{"compound": "strontia (SrO)", "space_group": "R-3m", "method": "r2SCAN", "density ρ [g/cm3]": 5.05, "E_hull (compound itself excluded from the hull) [meV per atom]": 63, "atomisation energy per atom [eV/atom]": 5.23, "experiment": "SrO (Fm-3m): cohesive energy 240 kcal/mol, or 5.2 eV per atom; SrO (rock salt, Fm-3m): density 5.009 g/cm³ (298 K, X-ray density)"}
{"compound": "Cs2HgAsBr6", "space_group": "Fm-3m", "method": "r²SCAN+rVV10", "density ρ [g/cm3]": 5.02, "E_hull (compound itself excluded from the hull) [meV per atom]": 52, "atomisation energy per atom [eV/atom]": 2.55, "electronic density of states at the Fermi level N(E_F) [per eV per atom]": 0.19}
{"compound": "TlAgPa2N4", "space_group": "P-3m1", "method": "r2SCAN", "density ρ [g/cm3]": 9.69, "E_hull (compound itself excluded from the hull) [meV per atom]": 209, "atomisation energy per atom [eV/atom]": 5.69}
{"compound": "Ba6IrO8", "space_group": "Fm-3m", "method": "r2SCAN", "density ρ [g/cm3]": 6.23, "E_hull (compound itself excluded from the hull) [meV per atom]": 135, "atomisation energy per atom [eV/atom]": 5.15}
{"compound": "CeNi2Zn", "space_group": "P63/mmc", "method": "r2SCAN", "density ρ [g/cm3]": 8.72, "atomisation energy per atom [eV/atom]": 4.01}
{"compound": "Ba2CaSbO6", "space_group": "R-3", "method": "r2SCAN", "density ρ [g/cm3]": 5.78}
{"compound": "BaTa3Zn5", "space_group": "P6mm", "method": "r2SCAN", "density ρ [g/cm3]": 9.85, "E_hull (compound itself excluded from the hull) [meV per atom]": 136, "atomisation energy per atom [eV/atom]": 3.74, "electronic density of states at the Fermi level N(E_F) [per eV per atom]": 0.54}
{"compound": "ilmenite cadmium metastannate", "method": "r2SCAN", "density ρ [g/cm3]": 7.13, "E_hull (compound itself excluded from the hull) [meV per atom]": 1, "atomisation energy per atom [eV/atom]": 4.21, "experiment": "CdSnO3 (perovskite type, Pnma): density 7.615 g/cm³ (X-ray cell volume)"}
{"compound": "monoclinic zinc metasilicate pyroxene", "method": "r2SCAN", "density ρ [g/cm3]": 4.24, "E_hull (compound itself excluded from the hull) [meV per atom]": 28, "atomisation energy per atom [eV/atom]": 5.40, "experiment": "ZnSiO3 (ilmenite, R-3): density 5.253 g/cm³ (X-ray density, powder X-ray diffraction)"}
{"compound": "Mg2GeSiN4", "space_group": "I-42m", "method": "r2SCAN", "density ρ [g/cm3]": 3.864, "average nearest-neighbor distance [angstrom]": 1.853, "unit-cell edge length a [angstrom]": 4.318, "c [angstrom]": 9.466, "mean bond length between the Mg site and its 4 nearest neighbours [angstrom]": 2.040}
{"compound": "amorphous Sb39Ge5Se56", "method": "r²SCAN+rVV10", "remark": "a learned potential made the glass", "density ρ [g/cm3]": 5.15}
{"compound": "a-Ta4Ni", "method": "r2SCAN", "remark": "a learned potential made the glass; some cells are partly ordered", "density ρ [g/cm3]": 15.3}